r2SCAN gives tetragonal CoPdTiZr (P4mm, #99) an interband ε2 (3 eV) of 16 and an interband ε2 (5 eV) of 11.
r2SCAN predicts that tetragonal CaGaPRh2 (I4mm, #107) has an interband ε2 (3 eV) of 11 and an interband ε2 (5 eV) of 5.2.
r2SCAN gives orthorhombic AsNiSe (Pca21, #29) an interband ε2 (3 eV) of 22 and an interband ε2 (5 eV) of 8.3.
r2SCAN gives monoclinic AlS5Y6 (C2/m, #12) an interband ε2 (0.5 eV) of 29, an interband ε2 (0.75 eV) of 12, an interband ε2 (1 eV) of 8.6, an interband ε2 (1.25 eV) of 11, an interband ε2 (1.5 eV) of 11 and an interband ε2 (2 eV) of 8.3.
r2SCAN gives tetragonal Mg14ScY (P4/mmm, #123) an interband ε2 (0.5 eV) of 79, an interband ε2 (0.75 eV) of 82, an interband ε2 (1 eV) of 72, an interband ε2 (1.25 eV) of 40, an interband ε2 (1.5 eV) of 33 and an interband ε2 (2 eV) of 17.
r2SCAN gives hexagonal NbPd3 (P63/mmc, #194) an interband ε2 (3 eV) of 27 and an interband ε2 (5 eV) of 7.3.
r2SCAN predicts that rhombohedral PdS6Ti3 (R-3, #148) has an interband ε2 (0.5 eV) of 29, an interband ε2 (0.75 eV) of 24, an interband ε2 (1 eV) of 23, an interband ε2 (1.25 eV) of 15, an interband ε2 (1.5 eV) of 11 and an interband ε2 (2 eV) of 13.
r2SCAN predicts that tetragonal Hf2P3Si (P-4m2, #115) has an interband ε2 (0.5 eV) of 37, an interband ε2 (0.75 eV) of 19, an interband ε2 (1 eV) of 22, an interband ε2 (1.25 eV) of 17, an interband ε2 (1.5 eV) of 16 and an interband ε2 (2 eV) of 15.
r2SCAN gives monoclinic Ni6Zn5Zr (P2/m, #10) an interband ε2 (3 eV) of 14 and an interband ε2 (5 eV) of 8.2.
r2SCAN predicts that hexagonal Fe3Ti2Zn (P63/mmc, #194) has an interband ε2 (3 eV) of 17 and an interband ε2 (5 eV) of 5.9.
r2SCAN gives rhombohedral Ge2Nd2Zn15 (R-3m, #166) an interband ε2 (0.5 eV) of 94, an interband ε2 (0.75 eV) of 85, an interband ε2 (1 eV) of 48, an interband ε2 (1.25 eV) of 37, an interband ε2 (1.5 eV) of 36 and an interband ε2 (2 eV) of 29.
r2SCAN predicts that YZr2Ti2 (P4/mbm) has an interband ε2 (0.5 eV) of 43, an interband ε2 (0.75 eV) of 35, an interband ε2 (1 eV) of 36, an interband ε2 (1.25 eV) of 37, an interband ε2 (1.5 eV) of 31 and an interband ε2 (2 eV) of 27.
r2SCAN gives Ag2Au7Ga2 (Immm) an interband ε2 (3 eV) of 6.9 and an interband ε2 (5 eV) of 4.9.
r2SCAN predicts that orthorhombic HfN2Ta (Pbcm, #57) has an interband ε2 (3 eV) of 10 and an interband ε2 (5 eV) of 9.2.
r2SCAN gives orthorhombic AlSb2Zr (Amm2, #38) an interband ε2 (0.5 eV) of 33, an interband ε2 (0.75 eV) of 33, an interband ε2 (1 eV) of 20, an interband ε2 (1.25 eV) of 13, an interband ε2 (1.5 eV) of 15 and an interband ε2 (2 eV) of 19.
r2SCAN gives cubic AlBaPd (P213, #198) an interband ε2 (0.5 eV) of 36, an interband ε2 (0.75 eV) of 18, an interband ε2 (1 eV) of 13, an interband ε2 (1.25 eV) of 17, an interband ε2 (1.5 eV) of 16 and an interband ε2 (2 eV) of 19.